r²SCAN+rVV10 predicts that SnTeS4 (space group P2/c, No. 13) has a volume of the conventional unit cell of 288.1 Å³ and a number of formula units Z of 2.
GGA-PBEsol gives Ga3B5N6Sb2 (space group Pm) (remark: doubtful: the cells may differ in a second way, such as a distortion that only some of them made, so their differences needn't come from the stated change) a volume of the conventional unit cell of 209.6 Å³ and a number of formula units Z of 1.
r²SCAN+rVV10 predicts that HgTiO3 (space group R-3c) has a volume of the conventional unit cell (hexagonal axes) of 339.6 Å³ and a number of atoms in the cell of 30.
r²SCAN+rVV10 predicts that AlRuSbS2 (space group Pca21) has a volume of the conventional unit cell (Z = 4) of 370.6 Å³ and a volume per atom of 18.53 Å³.
CHGNet 0.3.0 (machine-learned potential) gives Sr2BiSbO6 (space group R-3) a volume of the conventional unit cell (hexagonal axes) of 457.1 Å³ and a number of formula units Z of 3.
PET-OMat-S (machine-learned potential) gives Ba6Re2N6O (space group R-3, No. 148) a volume of the conventional unit cell (hexagonal axes) of 1035 Å³ and a number of atoms in the cell of 45.
GGA-PBEsol gives Ca2MgCdN2I2 (space group Cmm2) a volume of the conventional unit cell of 407.3 Å³ and a number of formula units Z of 2.
PET-OMat-S (machine-learned potential) gives Y2Pt2Au (space group Immm, No. 71) a volume of the conventional unit cell of 215.4 Å³, a number of formula units Z of 2 and a volume per atom of 21.54 Å³.
GGA-PBEsol gives Ni6BC2 (space group P-62m) a volume of the conventional unit cell (9 atoms) of 76.61 Å³ and a volume per atom of 8.512 Å³.
r²SCAN gives neptunium trioxide (NpO3) (space group R-3m, No. 166) a volume of the conventional unit cell (hexagonal axes) of 121.3 Å³ and a number of atoms in the cell of 12.
r²SCAN predicts that Cs4NaPbNS3 (space group P-1, No. 2) has a volume of the conventional unit cell (Z = 2) of 809.2 Å³ and a volume per atom of 40.46 Å³.
PET-OMat-S+D3(BJ) (machine-learned potential) gives SnGeSiN4 (space group Pm, No. 6) a volume of the conventional unit cell of 178.6 Å³, a number of atoms in the cell of 14 and a volume per atom of 12.75 Å³.
LDA+SOC gives indium (In) (space group Pm-3m, No. 221) a volume of the conventional unit cell of 26.25 Å³, a number of atoms in the cell of 1 and a volume per atom of 26.25 Å³.
r²SCAN predicts that Ag2MgSiS4 (space group I-4, No. 82) has a volume of the conventional unit cell of 346.1 Å³ and a number of formula units Z of 2.
r²SCAN+U predicts that Cs2CuAuF8 (space group Immm, No. 71) has a volume of the conventional unit cell (24 atoms) of 428.4 Å³ and a volume per atom of 17.85 Å³.
AM05 gives AcCuTeO6 (space group P312, No. 149) a volume of the conventional unit cell (Z = 1) of 125.3 Å³.